Compound  Symmetry  Functional  Result
Sr2PaScSb4  P2/m  r2SCAN+rVV10  conventional cell volume 255.6 Å³; number of atoms in the cell 8; volume per atom 31.95 Å³
Si3Ge2C3  Cmm2  GFN1-xTB (tight binding)  unit cell volume 228.1 Å³; number of formula units Z 2
NiPt₂Ti  I4̄m2  r2SCAN meta-GGA  volume of the unit cell (Z = 2) 111.9 Å³; volume per atom 13.99 Å³
BaMgAg2  R-3m  SOGGA  cell volume (hexagonal axes, 12 atoms) 325.1 Å³
Er₂O₆Se  I4₁/acd  r2SCAN+rVV10  unit-cell volume (Z = 8) 867.6 Å³; volume per atom 12.05 Å³
Fe₄Gd₄O₁₁  P1  r2SCAN+U  unit cell volume 234.3 Å³; number of atoms in the cell 19
CdCl₂  R3̄m  PET-OMat-S+D3(BJ) (machine-learned potential)  unit cell volume (hexagonal axes, Z = 3) 226.8 Å³
ZnHg3S4  R3m  Stillinger-Weber (force field)  volume of the conventional unit cell (hexagonal axes) 568.0 Å³; number of formula units Z 3; volume per atom 23.67 Å³
P₂TaZr  P6₃/mmc  r2SCAN meta-GGA  unit cell volume (Z = 2) 138.3 Å³; volume per atom 17.29 Å³
Au₄Ba₃Sn₄  Immm  r2SCAN meta-GGA  conventional cell volume (22 atoms) 643.1 Å³
Cl₄MnNi  Cmmm  PET-OMat-S (machine-learned potential)  cell volume V (12 atoms) 253.1 Å³; volume per atom 21.10 Å³
HgMg₆Se₃Te₄  R3m  DFT-LDA  unit cell volume (hexagonal axes) 1265 Å³; number of atoms in the cell 42
Cu₂RbS₄V  Ama2  HSE06 hybrid DFT  cell volume 762.2 Å³; number of atoms in the cell 32
fluorite-type In₂Pt  -  PET-OMAD-S (machine-learned potential)  volume of the unit cell 259.0 Å³; number of formula units Z 4
NiO₆PuY  P3̄1c  r2SCAN+U  unit cell volume (18 atoms) 234.2 Å³
AlAsInP  Pmc2₁  PET-OMat-S (machine-learned potential)  conventional cell volume 198.5 Å³; number of atoms in the cell 8
InMo₂O₈Sc  P3̄m1  PET-MAD-S 1.6 (machine-learned potential)  unit cell volume 214.9 Å³; number of atoms in the cell 12; volume per atom 17.91 Å³
Na2Nb2Se3S  P3m1  PET-OMAD-S (machine-learned potential)  unit cell volume (8 atoms) 154.9 Å³; volume per atom 19.37 Å³
CdS₃Se₂Zn₄  R3m  GGA-PBEsol  unit cell volume (hexagonal axes) 527.1 Å³; number of atoms in the cell 30
BaNi₂Si  Pmmn  HSE06 hybrid DFT  unit-cell volume (Z = 2) 157.5 Å³; volume per atom 19.69 Å³
Hg₃S₇SeZn₅  P3m1  PET-MAD-S 1.6 (machine-learned potential)  volume of the unit cell (16 atoms) 356.4 Å³
InO₁₉Ta₇  P6̄c2  HSE06 hybrid DFT  unit cell volume (Z = 2) 661.0 Å³
CrN₃Ta₂  P6̄  GGA-PBEsol  cell volume 62.68 Å³; number of formula units Z 1
CuAl  Pm-3m  DFT-LDA  cell volume V 25.05 Å³; number of formula units Z 1
BaO₆SrTiZr  Pmm2  GGA-PBEsol  unit cell volume (10 atoms) 134.5 Å³
Pb4GeSe3Te2  Cm  GGA-PBE  unit-cell volume (20 atoms) 625.6 Å³; volume per atom 31.28 Å³
C15 Co₂Zr  -  EAM (force field)  cell volume 333.0 Å³; number of formula units Z 8
Ba₂O₃Zn  Immm  BEEF-vdW  unit cell volume 219.8 Å³; number of formula units Z 2
GeV2O7  P21/c  r2SCAN+rVV10  unit cell volume 394.0 Å³; number of formula units Z 4; volume per atom 9.850 Å³
NiAgAl2  R3m  r2SCAN+rVV10  cell volume (hexagonal axes) 173.5 Å³; number of atoms in the cell 12; volume per atom 14.46 Å³
CF₂Y₂  P6₃mc  r2SCAN meta-GGA  cell volume V (Z = 2) 149.3 Å³
Cr₂F₁₀Sr  C2  PBE+U  volume of the unit cell (26 atoms) 444.1 Å³